First-principles data

LaRu2Si2N [I4/mmm], -3% axial strain in the [110] direction / hybrid DFT (HSE06) / frequency of the lowest Γ-point optical mode (negative values denote imaginary frequencies) 63.54 cm⁻¹
W2RuCo [P4/mmm] / PET-OMat-S (machine-learned potential) / frequency of the lowest Γ-point optical mode (negative values denote imaginary frequencies) 81.67 cm⁻¹
CdTl4Sb4S [R3m] / DFT (PBEsol) / frequency of the lowest Γ-point optical mode (negative values denote imaginary frequencies) 17.61 cm⁻¹
Hf2Ti2Ru [R-3m], in the Ti2Nb2Ru lattice / MACE-MPA-0 (machine-learned potential) / frequency of the lowest Γ-point optical mode (negative values denote imaginary frequencies) 107.0 cm⁻¹
ordered YSb0.2P0.8 [Immm], sheared by +2.25% between the [010] and [001] axes / DFT (r2SCAN) / frequency of the lowest Γ-point optical mode (negative values denote imaginary frequencies) 77.27 cm⁻¹
LiSrP [P4/nmm] / PET-OMat-S (machine-learned potential) / frequency of the lowest Γ-point optical mode (negative values denote imaginary frequencies) 99.06 cm⁻¹ / isotropic average of the lattice thermal conductivity tensor at 300 K 3.395 W/mK / in-plane (⊥ c) lattice thermal conductivity at 300 K 3.726 W/mK / c-axis lattice thermal conductivity at 300 K 2.733 W/mK / Tr(κL)/3 at 300 K with zero isotopic mass variance 3.442 W/mK
MgCdZnO3 [P3m1] / PBEsol+D3 / frequency of the lowest Γ-point optical mode (negative values denote imaginary frequencies) 39.86 cm⁻¹
VC [Cmcm], in the VB lattice / PET-OMat-S (machine-learned potential) / frequency of the lowest Γ-point optical mode (negative values denote imaginary frequencies) 187.1 cm⁻¹
AcScSO6 [P312] / DFT (r2SCAN) / frequency of the lowest Γ-point optical mode (negative values denote imaginary frequencies) 70.26 cm⁻¹ / average high-frequency dielectric constant 3.708 / static refractive index n(0) averaged over directions 1.926 / birefringence (ne − no) -0.084
Rb2KTcO4 [I-4], under 7.5 GPa pressure / DFT (PBEsol) / frequency of the lowest Γ-point optical mode (negative values denote imaginary frequencies) 81.63 cm⁻¹
4H-SnSe2 / rVV10 / frequency of the lowest Γ-point optical mode (negative values denote imaginary frequencies) 24.20 cm⁻¹
CuSnBiTe [R3m] / DFT (LDA) / frequency of the lowest Γ-point optical mode (negative values denote imaginary frequencies) 25.47 cm⁻¹
NiPSe3 [C2/m], (001)-plane biaxial strain: +3.6% / r2SCAN+rVV10 (remark: not the ground state) / frequency of the lowest Γ-point optical mode (negative values denote imaginary frequencies) 74.47 cm⁻¹
Al5N2As3 [Imm2] / MACE-MPA-0 (machine-learned potential) (remark: doubtful: it relaxed to a cell whose proportions differ from the given one's by over 8%) / frequency of the lowest Γ-point optical mode (negative values denote imaginary frequencies) 78.47 cm⁻¹
In2PdNi [P4/mmm] / PET-OMat-S (machine-learned potential) / frequency of the lowest Γ-point optical mode (negative values denote imaginary frequencies) 50.95 cm⁻¹
ScGe2 [Cmcm], +3.6% axial strain in the [001] direction / hybrid DFT (HSE06) / frequency of the lowest Γ-point optical mode (negative values denote imaginary frequencies) 82.09 cm⁻¹
half-Heusler HfIrBi / PET-OMat-S (machine-learned potential) / frequency of the lowest Γ-point optical mode (negative values denote imaginary frequencies) 134.1 cm⁻¹
In6PBi4Sb [P3m1] / PET-MAD-S 1.6 (machine-learned potential) / frequency of the lowest Γ-point optical mode (negative values denote imaginary frequencies) 19.32 cm⁻¹
LiCdPTe4 [I-4], -0.8% axial strain in the [110] direction / DFT (PBEsol) / frequency of the lowest Γ-point optical mode (negative values denote imaginary frequencies) 23.52 cm⁻¹
galena (PbS) [Fm-3m], +3% shear strain between [110] and [001] / r2SCAN+rVV10 / frequency of the lowest Γ-point optical mode (negative values denote imaginary frequencies) 47.35 cm⁻¹
L12 TiPd3 [Pm-3m] / HSEsol / frequency of the lowest Γ-point optical mode (negative values denote imaginary frequencies) 136.6 cm⁻¹
MnNi5 [Cmmm] / hybrid DFT (HSE06) / frequency of the lowest Γ-point optical mode (negative values denote imaginary frequencies) 135.2 cm⁻¹
ordered SrMgSi0.5Ge0.5 [P4mm], -0.75% axial strain in the [110] direction / hybrid DFT (HSE06) / frequency of the lowest Γ-point optical mode (negative values denote imaginary frequencies) 95.34 cm⁻¹
NaMgRhH6 [F-43m] / DFT (PBEsol) / frequency of the lowest Γ-point optical mode (negative values denote imaginary frequencies) 146.5 cm⁻¹ / average high-frequency dielectric constant 4.725 / static refractive index n(0) averaged over directions 2.174 / birefringence (ne − no) 0.000